DFT results

[DFT (r2SCAN)] orthorhombic Fe4Co (space group Fmmm): energy above the convex hull = 44 meV/atom, energy of cohesion = 4.74 eV/atom, density of states at the Fermi energy = 0.47 per eV per atom, γ_band = 5.60 mJ/(mol K²), density ρ = 8.14 g/cm³
[DFT (r2SCAN)] rhombohedral WPd4 (space group R-3m): energy above the convex hull = 102 meV/atom, energy of cohesion = 4.87 eV/atom, density of states at the Fermi energy = 1.08 per eV per atom, γ_band = 12.75 mJ/(mol K²), density ρ = 13.45 g/cm³, ΔEf with SOC = 0.008 eV/atom
[PBEsol+DMFT] IrNiO4 (space group P2/c), (001) surface, 5.0 Å film: electronic specific heat coefficient = 61.74 mJ/(mol K²)
[r2SCAN+rVV10] tetragonal Cs4USe5 (space group I4): S_vib(50 K) = 123 J/(mol K), S_vib(100 K) = 250 J/(mol K), S_vib(200 K) = 407 J/(mol K), S_vib(298 K) = 503 J/(mol K), S_vib(600 K) = 676 J/(mol K), S_vib(1000 K) = 803 J/(mol K)
[PBEsol+DMFT] orthorhombic NiSnSb (space group Pmn21), (010) facet, 10.9 Å slab: electronic specific heat coefficient = 6.243 mJ/(mol K²)
[PBEsol+DMFT] tetragonal RhPt5 (space group P4/mmm): electronic specific heat coefficient = 30.324 mJ/(mol K²)
[r2SCAN+rVV10] TlNdSe2 (space group R-3m): S_vib(50 K) = 39.6 J/(mol K), S_vib(100 K) = 88.0 J/(mol K), S_vib(200 K) = 150.0 J/(mol K), S_vib(298 K) = 188.8 J/(mol K), S_vib(600 K) = 257.6 J/(mol K), S_vib(1000 K) = 308.4 J/(mol K)
[DFT (r2SCAN)] Fe5B2P (space group I4/mcm): constant-volume heat capacity at 50 K = 16.0 J/(mol K), constant-volume heat capacity at 100 K = 67.2 J/(mol K), constant-volume heat capacity at 200 K = 132.8 J/(mol K), constant-volume heat capacity at 298 K = 161.6 J/(mol K), constant-volume heat capacity at 600 K = 188.0 J/(mol K), constant-volume heat capacity at 1000 K = 195.2 J/(mol K)